Computed values

* monoclinic rhodium silicide (RhSi) (space group P2₁/c): DFT-r2SCAN interband absorption edge 0.51 eV, solar energy absorption of an opaque layer 49 %, visible light transmittance of a 10 nm film 23 %, width of the energy range where the principal components of Re ε differ in sign 0.00 eV, mean imaginary part of the interband dielectric function from 800 to 2500 nm 18
* monoclinic LaAs₂P₃ (space group P2₁/m): DFT-r2SCAN interband absorption edge 0.76 eV, solar energy absorption of an opaque layer 60 %, visible light transmittance of a 10 nm film 31 %, width of the energy range where the principal components of Re ε differ in sign 0.00 eV, mean imaginary part of the interband dielectric function from 800 to 2500 nm 2.1
* rhombohedral MnHgF₂ (space group R3̄m): r²SCAN+U+rVV10 interband absorption edge 1.30 eV, solar energy absorption of an opaque layer 67 %, visible light transmittance of a 10 nm film 46 %, width of the energy range where the principal components of Re ε differ in sign 0.00 eV, mean imaginary part of the interband dielectric function from 800 to 2500 nm 2.3